Crystal	Symmetry	Case	Method	Remark	Result
Ti5Al4MgN10	#156	-	DFT (r2SCAN)	-	elastic shear modulus 146 GPa; Young's modulus E 362 GPa
Fe2MnSi	Fm-3m	Mn 2p core level, reference: ferromagnetic MnP, in space group 62	DFT (r2SCAN)	-	binding energy below the Fermi energy 638.49 eV; core-level shift -0.21 eV; initial-state shift -0.59 eV; screening contribution to ΔEB 0.38 eV
NiLaMg	#12	at a pressure of 2 GPa	DFT (r2SCAN)	-	near-Fermi-level density of states (DOS, window half-width ≈ 0.2 eV) 0.667 states/eV per atom
Mg2LiAtO6	#146	-	DFT (r2SCAN)	-	conduction-band effective mass parallel to the ab plane 0.71 m_0; electron effective mass along c 0.70 m_0
C8H24MnN2Se10Sn4	#82	-	r²SCAN+rVV10	-	elastic constant C16 0.8 GPa
Zn3Pb2S3Te2	#160	-	DFT (PBEsol)	without LO-TO splitting	ω_max(Γ) 298 1/cm
C6H4N2S2	#14	-	r²SCAN+rVV10	-	hole effective mass along a 1.1 m_0; hole effective mass along the b axis 12 m_0
cubic CdSe	#216	(110) biaxial strain, ε∥ = -3%, ε⊥ = 0	DFT-LDA	-	lowest zone-centre optic mode frequency (negative when imaginary) 194.8 1/cm
SiF4(211) surface	#217	-	r²SCAN+rVV10	-	specific surface energy 0.12 J/m2
Ti7Fe9O24	#1	-	r²SCAN+U	without LO-TO splitting	ω_max(Γ) 719 1/cm
Cu2SrSi2	#139	-	DFT (r2SCAN)	-	plasma frequency along the a axis 5.5 eV; ωp (E ∥ c) 6.5 eV
n = 2 Ruddlesden–Popper Hf2Ba3S7	-	-	PET-OMat-S (machine-learned potential)	-	GH 32.88 GPa; Young's modulus (Voigt–Reuss–Hill average) 83.85 GPa; elastic constant C11 127.7 GPa; elastic constant C12 28.69 GPa; elastic constant C13 33.65 GPa; elastic constant C33 112.3 GPa
SnAuNi4Y5Sb4	#82	temperature: 300	Boltzmann equation in PET-MAD, on a structure that the potential relaxed and DFT didn't	-	MLIP-BTE ⟨κ_lat⟩ at 300 K 2.81 W m⁻¹ K⁻¹; lattice thermal conductivity (LTC) along the highest-LTC direction, MLFF-based BTE, 300 K 3.05 W m⁻¹ K⁻¹; lattice thermal conductivity along the least conductive direction at 300 K (BTE, machine-learned potential) 2.69 W m⁻¹ K⁻¹; lattice thermal conductivity anisotropy ratio κ_max/κ_min at 300 K (BTE, machine-learned potential) 1.13; average isotopically pure lattice thermal conductivity at 300 K (BTE, machine-learning potential) 2.83 W m⁻¹ K⁻¹; MLIP-BTE average phonon linewidth normalized by frequency at 300 K 1.10 %
Ag2HgGeSe3S	Cm	-	r²SCAN+rVV10	-	ΔE_hull 24 meV per atom; cohesive energy per atom 3.02 eV per atom; mass per unit volume 6.30 g/cm³; heat of formation with spin-orbit effects included -0.235 eV per atom
PdIr3Ba2Sb4	#115	-	DFT (r2SCAN)	-	5p-projected electron count per Ba site in the occupied bands 6.0; occupied Ba 5p band center relative to the Fermi level -13.26 eV; 5d-projected electron count per Ir site in the occupied bands 8.3; occupied Ir 5d band center relative to the Fermi level -2.50 eV; 4d-projected electron count per Pd site in the occupied bands 9.4; occupied Pd 4d band center relative to the Fermi level -3.20 eV
SrSnTeO6	P-31c	-	hybrid DFT (HSE06)	-	calculated minimum direct band gap 4.71 eV; calculated E_gap with SO coupling 4.62 eV; calculated SOC-corrected minimum direct gap 4.71 eV
Bi2Co2VTi	#115	-	DFT-LDA	-	near-Fermi-level density of states (DOS, window half-width ≈ 0.2 eV) 0.817 states/eV per atom; spin polarization near EF 90.78 %; max. atomic spin moment ms 1.105 Bohr magnetons
Cu2Al2Se3S	C2	-	DFT (r2SCAN)	-	bulk modulus B0 76 GPa
MgCu2SiSe2S2	#42	Li_Mg	r²SCAN with HSE06 band edges	-	(-/0) defect level above the top of the valence band 0.14 eV; (-/0) defect level below the bottom of the conduction band 2.27 eV
D022 Al3Ta	-	mobile electrons	r²SCAN + SOC	The undoped crystal's own electrons and holes change the coefficient by 10 μV/K or more up to 10²¹ per cm³ at 300 K, up to 10²¹ at 600 K and up to 10²¹ at 900 K, and the second set's often at heavier doping and lower temperature too. Those values hang on the overlap, and on giving electrons and holes the same relaxation time. HSE06 gives these bands no gap	absolute Seebeck coefficient S(T = 300 K) at doping level N = 1e+18 cm⁻³ -13 μV K⁻¹; absolute Seebeck coefficient S(T = 300 K) at doping level N = 1e+19 cm⁻³ -13 μV K⁻¹; absolute Seebeck coefficient S(T = 300 K) at doping level N = 1e+20 cm⁻³ -17 μV K⁻¹; absolute Seebeck coefficient S(T = 300 K) at doping level N = 1e+21 cm⁻³ -15 μV K⁻¹
hexagonal La2O2S	#164	mobile electrons	HSE06 + SOC	-	(PF/τ)_max (300 K, abs(S) ≥ 100 μV/K) 9.0 ×10¹⁰ W/(m K² s)
Cu3Li2Ge	#166	-	DFT (r2SCAN)	-	hyperbolic bandwidth 0.00 eV; C* 5; color coordinate L* 83; a* (CIE 1976 L*a*b*) 2; b* 4; minimum plasma energy over polarizations 5.02 eV
a-Ga0.8Ba0.2O1.4/4H-SiC interface	-	-	r²SCAN with hybrid band edges	a learned potential made the glass	hole barrier height 2.77 eV
In8Co	#157	Vac_In^0 (next to 9 In), 27-atom simulation cell, In-rich chemical potentials	DFT-LDA	doubtful: it includes the strain energy of another functional's geometry	ΔEf 1.18 eV
MgCd7Ga	Fmm2	-	SevenNet-l3i5 (machine-learned potential)	-	cell volume per atom 22.3 A^3/atom
SnAu4Mg3	#229	-	DFT (r2SCAN)	-	total DOS at the Fermi energy calculated with SOC 0.31 per eV per atom
AlGa2Ca4	#166	-	DFT (r2SCAN)	-	CIELAB lightness L* 81; color coordinate a* -2; b* (CIELAB color) 1; C* value in CIELAB color space 3
BaO2F3	#2	-	r²SCAN+rVV10	-	elastic constant C44 3.1 GPa; elastic constant C55 7.5 GPa; elastic constant C66 22.7 GPa; elastic constant C14 1.6 GPa; elastic constant C15 0.3 GPa; elastic constant C16 -1.8 GPa
ZrCr2O8	#164	hole-type charge carriers	HSE06 + SOC	-	absolute Seebeck coefficient S(T = 900 K) at doping level N = 1e+18 cm⁻³ 886 μV K⁻¹; absolute Seebeck coefficient S(T = 900 K) at doping level N = 1e+19 cm⁻³ 688 μV K⁻¹; absolute Seebeck coefficient S(T = 900 K) at doping level N = 1e+20 cm⁻³ 490 μV K⁻¹; absolute Seebeck coefficient S(T = 900 K) at doping level N = 1e+21 cm⁻³ 292 μV K⁻¹
bilayer with SnS on top of MoTe2	-	-	r²SCAN+rVV10 with HSE06 band edges	-	conduction band offset (SnS relative to MoTe2) 0.741 eV
Fm-3m LiBr(110) on Fd-3m MgSc2S4(110), fit 2	-	-	r²SCAN+rVV10	-	W_sep 0.653 J/m2; shortest interatomic distance across the interface 2.44 Å; interface dipole Δ 0.0667 eV
MgCN2	#122	-	DFT (r2SCAN)	-	cell volume per atom 13.8 A^3/atom